[HSE06 hybrid DFT] Cs (Im-3m): cell volume V (2 atoms) = 242.2 Å³